DFT results

[r2SCAN meta-GGA] UPtSb in P63/mmc (remark: doubtful): compression modulus = 124 GPa
[MACE-MPA-0 (machine-learned potential)] Zr2Ta2FeCo in P422, 2 + 2 superlattice: compression modulus = 160 GPa
[r2SCAN meta-GGA] FeGeS in P21/c: compression modulus = 141 GPa
[r²SCAN+U] Tutton's salt Cs2Mn(SO4)2·6H2O: compression modulus = 25 GPa
[DFT (PBEsol)] Li2ScRhO4 in P2/m: compression modulus = 124 GPa
[r2SCAN meta-GGA] KInO2 in R-3m: compression modulus = 101 GPa
[r2SCAN meta-GGA] LiCaTiTaO6 in R3: compression modulus = 137 GPa
[PET-OMat-S (machine-learned potential)] CuAl3As2S2 in P-4m2: compression modulus = 72 GPa
[HSE06 hybrid DFT] V2Mo5 in C2/m: compression modulus = 270 GPa
[r2SCAN meta-GGA] TiRuRh6 in P4/mmm: compression modulus = 268 GPa
[r2SCAN meta-GGA] Mn2Cu2In3 in Pnma: compression modulus = 72 GPa
[r2SCAN meta-GGA] BiTiRuO6 in P312: compression modulus = 149 GPa
[DFT (PBEsol)] SnPd2Cu in P4/mmm: compression modulus = 167 GPa
[r2SCAN meta-GGA] Y3Rh9Sn3Si2 in P-62m: compression modulus = 167 GPa
[r²SCAN+U] clinopyroxene MgGeO3 in C2/c: compression modulus = 128 GPa [observed: bulk modulus 131 GPa (high-clinoenstatite, elastic wave velocity)]
[r2SCAN meta-GGA] SrIn5 in Cmmm: compression modulus = 38 GPa
[r²SCAN+U] Mg2SnVO6 in P1: compression modulus = 180 GPa
[r2SCAN meta-GGA] Ag4Au5 in I4/mmm: compression modulus = 131 GPa
[r²SCAN+rVV10] HgCdS2 in P3m1: compression modulus = 62 GPa
[GFN1-xTB (tight binding)] Cu2ZnI3Cl in Cm: compression modulus = 31 GPa
[r2SCAN meta-GGA] Ba3Ga4O9 in P-1: compression modulus = 77 GPa
[r2SCAN meta-GGA] Ti2Zn5Al in Pbam: compression modulus = 115 GPa
[r2SCAN meta-GGA] RbGd2CuS4 in Cmcm: compression modulus = 56 GPa
[r2SCAN meta-GGA] Mg2Ru2P in P4/mbm: compression modulus = 143 GPa
[r2SCAN meta-GGA] MoAu3 in Pmmn (remark: doubtful): compression modulus = 144 GPa
[HISS] Y2In2GaN5 in R-3m: compression modulus = 203 GPa
[PET-OMAD-S (machine-learned potential)] Hg6SSe2Te3 in P3m1: compression modulus = 45 GPa
[r2SCAN meta-GGA] K15O8 in F-43m: compression modulus = 30 GPa
[r2SCAN meta-GGA] CaNiIn2 in Cmcm: compression modulus = 64 GPa
[r2SCAN meta-GGA] CuCo4AlSe8 in F-43m: compression modulus = 98 GPa
[r2SCAN meta-GGA] Sc5Hf5C2N8 in R-3m: compression modulus = 237 GPa
[DFT (PBEsol)] Hf3TaMn4 in P4/mmm: compression modulus = 180 GPa